DFT results

We ran r²SCAN+rVV10 on PtBa₃Te₂ [#71] and found that its cell volume V is 472.3 Å³ and its number of formula units Z is 2.
We ran r²SCAN+rVV10 on Hf2PS2 [P63/mmc] and found that its cell volume V (Z = 2) is 208.2 Å³ and its volume per atom is 20.82 Å³.